{"compound": "12R-PbI2", "space_group": "R-3m", "method": "r²SCAN+rVV10", "nearest neighbours (Pb–I) [Å]": 3.24}
{"compound": "YMg4Ag", "space_group": "Pmma, no. 51", "method": "DFT-r2SCAN", "nearest neighbours (Mg–Ag) [Å]": 2.70, "nearest neighbours (Y–Ag) [Å]": 3.07}
{"compound": "Hf4FePd15", "space_group": "P4/mmm, no. 123", "method": "DFT-r2SCAN", "nearest neighbours (Hf–Pd) [Å]": 2.75, "nearest neighbours (Fe–Pd) [Å]": 2.76, "nearest neighbours (Pd–Pd) [Å]": 2.76}
{"compound": "ScTiNi14", "space_group": "P4/mmm, no. 123", "method": "DFT-r2SCAN", "nearest neighbours (Ni–Ni) [Å]": 2.44, "nearest neighbours (Sc–Ni) [Å]": 2.51, "nearest neighbours (Ti–Ni) [Å]": 2.51}
{"compound": "Ca2AlNbO6", "space_group": "C2/m, no. 12", "method": "DFT-r2SCAN", "nearest neighbours (Al–O) [Å]": 1.90, "nearest neighbours (Nb–O) [Å]": 1.98, "nearest neighbours (Ca–O) [Å]": 2.34}
{"compound": "Ba6PtAs2N", "space_group": "P21/c, no. 14", "method": "r²SCAN+rVV10", "nearest neighbours (Ba–N) [Å]": 2.72, "nearest neighbours (Ba–Pt) [Å]": 3.08, "nearest neighbours (Ba–As) [Å]": 3.27}
{"compound": "C12H16N2O5", "space_group": "P-1", "method": "r²SCAN+rVV10", "nearest neighbours (H–N) [Å]": 1.03, "nearest neighbours (H–O) [Å]": 1.04, "nearest neighbours (C–H) [Å]": 1.08, "nearest neighbours (C–O) [Å]": 1.22, "nearest neighbours (C–N) [Å]": 1.34}
{"compound": "Y3RhPt2Zn2Sn", "space_group": "Amm2", "method": "DFT-r2SCAN", "nearest neighbours (Rh–Zn) [Å]": 2.65, "nearest neighbours (Rh–Sn) [Å]": 2.67, "nearest neighbours (Pt–Zn) [Å]": 2.79, "nearest neighbours (Y–Rh) [Å]": 2.82, "nearest neighbours (Y–Pt) [Å]": 2.92}
{"compound": "KNa2CuO2", "space_group": "I4mm, no. 107", "method": "DFT-r2SCAN", "nearest neighbours (Cu–O) [Å]": 1.78, "nearest neighbours (Na–O) [Å]": 2.26, "nearest neighbours (K–O) [Å]": 2.76}
{"compound": "Cu5Al3", "space_group": "Cmmm, no. 65", "method": "DFT-r2SCAN", "nearest neighbours (Cu–Al) [Å]": 2.47, "nearest neighbours (Cu–Cu) [Å]": 2.53}
{"compound": "RhPt4Zn5", "space_group": "P4/mmm", "method": "DFT-r2SCAN", "nearest neighbours (Rh–Zn) [Å]": 2.59, "nearest neighbours (Pt–Zn) [Å]": 2.62}
{"compound": "HgZrI2", "space_group": "R3m", "method": "r²SCAN+rVV10", "nearest neighbours (Zr–I) [Å]": 2.92, "nearest neighbours (Hg–I) [Å]": 3.71}
{"compound": "Fr3NaLi2(BO3)2", "space_group": "P-1, no. 2", "method": "DFT-r2SCAN", "nearest neighbours (B–O) [Å]": 1.38, "nearest neighbours (Li–O) [Å]": 1.90, "nearest neighbours (Na–O) [Å]": 2.34, "nearest neighbours (Fr–O) [Å]": 2.98}
{"compound": "ZnHf3N2", "space_group": "P63/mmc", "method": "DFT-r2SCAN", "nearest neighbours (Hf–N) [Å]": 2.24, "nearest neighbours (Zn–Hf) [Å]": 2.87}
{"compound": "Tl2FeSnF6", "space_group": "Pmmn, no. 59", "method": "r²SCAN+U", "nearest neighbours (Fe–F) [Å]": 2.01, "nearest neighbours (Sn–F) [Å]": 2.09, "nearest neighbours (Tl–F) [Å]": 2.61}
{"compound": "K2TlPaF8", "space_group": "I-4m2", "method": "DFT-r2SCAN", "nearest neighbours (Pa–F) [Å]": 2.22, "nearest neighbours (K–F) [Å]": 2.72, "nearest neighbours (Tl–F) [Å]": 2.78}
{"compound": "Sr2La2MgTi3O12", "space_group": "P21/c", "method": "DFT-r2SCAN", "nearest neighbours (Ti–O) [Å]": 1.88, "nearest neighbours (Mg–O) [Å]": 2.02, "nearest neighbours (La–O) [Å]": 2.30, "nearest neighbours (Sr–O) [Å]": 2.54}
{"compound": "Zr3Zn", "space_group": "Pmma, no. 51", "method": "DFT-r2SCAN", "nearest neighbours (Zr–Zn) [Å]": 2.84, "nearest neighbours (Zr–Zr) [Å]": 3.00}
{"compound": "Ca2LaHfAs4", "space_group": "P2/m, no. 10", "method": "r²SCAN+rVV10", "nearest neighbours (Hf–As) [Å]": 2.75, "nearest neighbours (Ca–As) [Å]": 2.91, "nearest neighbours (La–As) [Å]": 2.97}
{"compound": "Na2Pb2US6", "space_group": "C2/m", "method": "r²SCAN+rVV10", "nearest neighbours (U–S) [Å]": 2.53, "nearest neighbours (Pb–S) [Å]": 2.86, "nearest neighbours (Na–S) [Å]": 2.88}
{"compound": "Nb2BN", "space_group": "Cmcm, no. 63", "method": "DFT-r2SCAN", "nearest neighbours (B–B) [Å]": 1.84, "nearest neighbours (Nb–N) [Å]": 2.18}
{"compound": "VRh4Pt2", "space_group": "C2/m, no. 12", "method": "DFT-r2SCAN", "nearest neighbours (V–Rh) [Å]": 2.64, "nearest neighbours (Rh–Rh) [Å]": 2.65, "nearest neighbours (Rh–Pt) [Å]": 2.67}
{"compound": "K2Pb2Ge2O7", "space_group": "P-3, no. 147", "method": "DFT-r2SCAN", "nearest neighbours (Ge–O) [Å]": 1.75, "nearest neighbours (Pb–O) [Å]": 2.20, "nearest neighbours (K–O) [Å]": 2.82}
{"compound": "La6Ag3N", "space_group": "P21/c, no. 14", "method": "DFT-r2SCAN", "nearest neighbours (La–N) [Å]": 2.58, "nearest neighbours (La–Ag) [Å]": 3.06}
{"compound": "Tm3SbO7", "space_group": "Cmcm, no. 63", "method": "DFT-r2SCAN", "nearest neighbours (Sb–O) [Å]": 1.96, "nearest neighbours (Tm–O) [Å]": 2.16}
{"compound": "Ag2InSn2", "space_group": "P-1, no. 2", "method": "DFT-r2SCAN", "nearest neighbours (Ag–Ag) [Å]": 2.81, "nearest neighbours (Ag–In) [Å]": 2.82, "nearest neighbours (Ag–Sn) [Å]": 2.86}
{"compound": "Zr3RuN", "space_group": "Cmcm, no. 63", "method": "DFT-r2SCAN", "nearest neighbours (Zr–N) [Å]": 2.29, "nearest neighbours (Zr–Ru) [Å]": 2.72}
{"compound": "BaLaAlS4", "space_group": "P21/m, no. 11", "method": "r²SCAN+rVV10", "nearest neighbours (Al–S) [Å]": 2.23, "nearest neighbours (La–S) [Å]": 2.91, "nearest neighbours (Ba–S) [Å]": 3.11}
{"compound": "Ag2CuNpO6", "space_group": "C2/m, no. 12", "method": "r²SCAN+U", "nearest neighbours (Cu–O) [Å]": 1.86, "nearest neighbours (Np–O) [Å]": 1.86, "nearest neighbours (Ag–O) [Å]": 2.22}
{"compound": "C16H38Br2N2O2", "space_group": "P-1, no. 2", "method": "r²SCAN+rVV10", "nearest neighbours (H–O) [Å]": 0.98, "nearest neighbours (C–H) [Å]": 1.09, "nearest neighbours (C–N) [Å]": 1.49, "nearest neighbours (H–Br) [Å]": 2.31}
{"compound": "Sr3MgRu2O9", "space_group": "P-3m1, no. 164", "method": "DFT-r2SCAN", "nearest neighbours (Ru–O) [Å]": 1.89, "nearest neighbours (Mg–O) [Å]": 2.03, "nearest neighbours (Sr–O) [Å]": 2.77}
{"compound": "Ca2Ni5Zn12", "space_group": "R-3m, no. 166", "method": "DFT-r2SCAN", "nearest neighbours (Ni–Zn) [Å]": 2.46, "nearest neighbours (Ni–Ni) [Å]": 2.48, "nearest neighbours (Ca–Ni) [Å]": 2.98}